When SrZnIn (Pnma) is calculated with r²SCAN, the plasma frequency is 3.46 eV, the RMS Fermi velocity is 4.63 ×10⁵ m/s, the bulk resistivity × electron mean free path is 21.1 ×10⁻¹⁶ Ω m², the smallest principal plasma frequency is 2.81 eV, the maximum plasma frequency is 4.05 eV and the best-axis ρλ is 15.7 ×10⁻¹⁶ Ω m². When substitutional Nb on the Zr site in glassy Zr33.33O66.67 (at.%) (site average) is calculated with HSE (remark: this method failed its lab check; a learned potential made the glass), the U_eff (q = 0) is 0.73 eV. We ran r²SCAN-L on MnWP2 (P63/mmc) and found that its magnetization M is 0.54 μ_B/atom. When Ni8Al2Sb (C2/m) is calculated with r²SCAN, the imaginary part of the interband dielectric function at 0.5 eV is 76, the imaginary part of the interband dielectric function at 0.75 eV is 53, the imaginary part of the interband dielectric function at 1 eV is 36, the imaginary part of the interband dielectric function at 1.25 eV is 29, the imaginary part of the interband dielectric function at 1.5 eV is 23 and the imaginary part of the interband dielectric function at 2 eV is 15.